P2I7O6Cl5 in P1
functional: r²SCAN+D4
magnetization M: 0.00 μ_B/atom